Calculated properties

| Compound | Symmetry | Functional | Isochoric heat capacity C<sub>V</sub> at T = 50 K [J/(mol K)] | Isochoric heat capacity C<sub>V</sub> at T = 100 K [J/(mol K)] | Isochoric heat capacity C<sub>V</sub> at T = 200 K [J/(mol K)] | Isochoric heat capacity C<sub>V</sub> at T = 298 K [J/(mol K)] | Isochoric heat capacity C<sub>V</sub> at T = 600 K [J/(mol K)] | Isochoric heat capacity C<sub>V</sub> at T = 1000 K [J/(mol K)] | experiment |
|---|---|---|---|---|---|---|---|---|---|
| Na2PdH4 | I4/mmm | r2SCAN meta-GGA | 29.4 | 58.1 | 84.0 | 102.2 | 135.8 | 155.4 | - |
| Mg<sub>3</sub>BN<sub>3</sub> | P6<sub>3</sub>/m | r2SCAN meta-GGA | 4.2 | 28.7 | 81.2 | 113.4 | 153.3 | 165.9 | - |
| rock-salt SrSe | - | r2SCAN+rVV10 | 21.0 | 38.8 | 46.6 | 48.4 | 49.6 | 49.8 | - |
| Li<sub>2</sub>O<sub>2</sub> | P-6m2 | r2SCAN meta-GGA | 4.4 | 21.6 | 55.2 | 72.8 | 91.2 | 96.4 | Li2O2 (hexagonal, P63/mmc): heat capacity = 16.9 cal/(mol K) (298 K) |